When the strontium iron nitride Sr₈Fe₃N₈ (C2/m) is calculated with r²SCAN, the plasma frequency is 0.61 eV, the rms Fermi velocity is 1.19 ×10⁵ m/s, the resistivity times mean free path is 181 ×10⁻¹⁶ Ω m², the lowest plasma frequency is 0.53 eV, the highest plasma frequency is 0.69 eV and the resistivity times mean free path along best axis is 152 ×10⁻¹⁶ Ω m².

When the (01-12) surface of Ni3Ge2 (R-3m) (no spin) is calculated with r²SCAN, the work function is 4.84 eV.

We ran r²SCAN on the lanthanum chromium selenide LaCrSe₃ (Pnma) (temperature: 300 K) and found that its lattice thermal conductivity within one 100 nm grain (a) is 1.8 W/(m K), its lattice thermal conductivity within one 100 nm grain (b) is 3.6 W/(m K) and its lattice thermal conductivity within one 100 nm grain (c) is 1.6 W/(m K).

When the lithium yttrium telluride LiYTe₂ (P3̄m1) is calculated with GGA-PBEsol, the static dielectric constant is 20.0.

We ran r²SCAN+rVV10 with HSE06 band edges on orthorhombic MgTi₂O₅(001)/foordite SnNb₂O₆(100) and found that its valence offset (film less substrate) is -1.24 eV and its conduction offset (film less substrate) is 0.731 eV.

We ran r²SCAN on intermetallic Ag₃Al₅ (Cm) and found that its mean Bader basin volume (Ag) is 19.4 Å³ and its mean Bader basin volume (Al) is 14.5 Å³.

We ran r²SCAN+U on CaFe4O6 (Cmcm) and found that its gap slope with pressure is 0.3 meV/GPa, its computed gap slope with log volume is -0.05 eV, its computed least direct gap slope with log volume is 0.14 eV, its log moment slope with log volume is 0.08 and its hydrostatic bulk modulus is 168 GPa.

When holes in Li3AuO3 (P42/mnm) is calculated with HSE06+SOC, the Seebeck coefficient at 300 K (doping 1e+18 per cm³) is 636 μV/K, the Seebeck coefficient at 300 K (doping 1e+19 per cm³) is 438 μV/K, the Seebeck coefficient at 300 K (doping 1e+20 per cm³) is 243 μV/K and the Seebeck coefficient at 300 K (doping 1e+21 per cm³) is 72 μV/K.

When COSe (R3m) (at 4 GPa) is calculated with HSE06+D3, the electron effective mass is 1.09 electron masses.

When Ba2ZrSe2S2 (I4/mmm) (at 300 K) is calculated with r²SCAN+rVV10, the lattice thermal conductivity is 2.3 W/(m K), the isotopically pure lattice thermal conductivity is 2.3 W/(m K), the lattice thermal conductivity in 100 nm grains is 1.9 W/(m K), the lattice thermal diffusivity is 1.7 mm²/s, the isochoric heat capacity is 1.36 MJ/(m³ K) and the heat capacity weighted anharmonic linewidth percent of frequency is 4.2.

When intermetallic Pt₁₂Zn₃Al (P4/mmm) is calculated with r²SCAN, the formation energy is -0.45 eV per atom.

We ran r²SCAN+rVV10 on Ba₂SiP₃ (Cmce) and found that its states at the Fermi level per eV per atom of its element (Ba 5d) is 0.11, its states at the Fermi level per eV per atom of its element (Si 3p) is 0.023 and its states at the Fermi level per eV per atom of its element (P 3p) is 0.63.

We ran GAM on Pt2Mo-type MoNi₂ and found that its computed band gap is 0.00 eV.

We ran v2-sregTM on a sheet of PdSnSe3 (P21/m) (2 layers) (remark: doubtful: the k-mesh, or the interpolation on it, may be too coarse) and found that its density of states within about 0.2 eV of the Fermi level is 0.399 states/eV per atom.

When the hafnium zirconium antimonide Hf₂ZrSb (Cmcm) is calculated with r²SCAN, the width of hyperbolic range is 0.00 eV and the mean interband ε2 from 800 to 2500 nm is 32.

We ran r²SCAN on the titanium silicide Ti₂Si (Pnma) and found that its elastic constant (C11) is 199 GPa, its elastic constant (C12) is 122 GPa, its elastic constant (C13) is 66.1 GPa, its elastic constant (C22) is 253 GPa, its elastic constant (C23) is 97.3 GPa and its elastic constant (C33) is 269 GPa.

We ran r²SCAN+rVV10 on trigonal SiO₂(101̄0) grown on orthorhombic AlGaN₂(100) [wurtzite (11-20)] and found that its shortest distance across is 1.74 Å.

When intermetallic Sc₃ZrNi₂ (Pmc2₁) is calculated with r²SCAN, the resistivity times mean free path along worst axis is 24.5 ×10⁻¹⁶ Ω m².

When NaPaBrCl₄ (C2/m) is calculated with r²SCAN+rVV10 shifted to the HSE06 gap, the onset of direct absorption at 1 per μm is 4.44 eV, the computed onset above band gap is 1.39 eV, the onset of direct absorption at 10 per μm is 6.14 eV, the direct absorption at 589 nm is 0.00 per μm and the efficiency of an ideal solar cell 0.5 μm thick by direct absorption is 0.4 %.

We ran r²SCAN on intermetallic Y₃Pd₂Zn₇ (R3̄m) and found that its shear modulus is 35.2 GPa, its Young's modulus is 93.6 GPa, its Poisson ratio is 0.33, its density is 7.26 g/cm³, its hydrostatic bulk modulus is 90.8 GPa and its universal anisotropy index is 0.13.

When Hf on Zn's site in zinc-blende ZnSe (F-43m) is calculated with r²SCAN with HSE06 band edges (remark: further charges may be stable), the transition level above valence band (+2/+1) is 1.60 eV and the transition level below conduction band (+2/+1) is 0.82 eV.

We ran r²SCAN+rVV10 with HSE06 band edges on monoclinic SrGa₄O₇(100)/orthorhombic BeSiN₂(100) and found that its valence offset (film less substrate) is 0.709 eV and its conduction offset (film less substrate) is -1.42 eV.

We ran r²SCAN+rVV10 shifted to the HSE06 gap on C12H15N7O2 (P21/m) and found that its refractive index at 589 nm (along b) is 1.52, its refractive index at 589 nm (at 6° from c) is 1.90 and its refractive index at 589 nm (nearly perpendicular to the bc plane) is 2.04.

When intermetallic FeNiIr₂ (I4/mmm) is calculated with r²SCAN, the states at Fermi level with spin-orbit coupling is 0.60 per eV per atom and the cohesive energy with spin-orbit coupling is 5.58 eV/atom.

We ran r²SCAN on intermetallic La₃NiRh₆Pt₂ (R3̄m) and found that its width of hyperbolic range is 0.00 eV and its mean interband ε2 from 800 to 2500 nm is 56.

We ran PBEsol+D3(BJ) on Li₂CaCl₂Br₂ (Cmmm) and found that its lowest optical phonon at the zone centre (negative if imaginary) is 70.60 cm⁻¹.

We ran r²SCAN on the sodium silver hydride Na₃AgH₄ (Pmn2₁) and found that its distance to the next valence band is 0.24 eV.

We ran r²SCAN on Nb3Ni (Pm-3n) and found that its electron-phonon coupling constant λ is 0.959 and its electrons' mean free path at 300 K is 1.806 nm.

We ran r²SCAN+rVV10 with HSE06 band edges on Sb(0001)/PbO(001) and found that its electron barrier is 1.36 eV.

We ran the study of a defect (r²SCAN, against HSE06's band edges) on substitutional Bi on the Ge site (Bi_Ge) in Mg₂SnGeP₄ (I4̄) and found that its defect's formation energy in mid-gap, under the growth that favours it is 1.72 eV and its defect's formation energy in mid-gap on its cheapest site, under the growth that favours it is 1.72 eV.

When Ge vacancy in SrCa3Ge2 (Pmc21) (site 2a at 0 0.36 0.76, in the growth that favours it most) is calculated with r²SCAN with HSE06 band edges (remark: further charges may be stable), the formation energy with Fermi level in mid gap is 0.53 eV.

When B₄N₂PAs (R3m) (uniaxial strain ∥ [112̄0]: +2.4%, transverse dimensions constant) is calculated with r²SCAN (remark: without LO-TO splitting), the highest zone-center phonon is 1088 cm⁻¹.